Within PET-OMat-S (machine-learned potential), Pt2Te3 in C2/m is found to have a unit cell volume of 504.8 Å³, a number of atoms in the cell of 20 and a volume per atom of 25.24 Å³. rocksalt ScSe was studied in r2SCAN, where its unit cell volume (Z = 4) equals 162.8 Å³. Within PBE, PdFeGaAl in P4mm is found to have a unit cell volume of 53.03 Å³ and a number of formula units Z of 1. Mg4SSeTe2 in #6 was studied in PBE, where its unit cell volume equals 235.2 Å³ and its number of atoms in the cell equals 8.